Simulation summary

O₃Rb₂Te in P3̄; derived from HSE06, and from the study of self-trapping (r2SCAN, with the carrier's self-interaction removed), with any spin-orbit correction; calculated band gap, with any spin-orbit shift, less the depth of the self-trapped hole's level 3.36 eV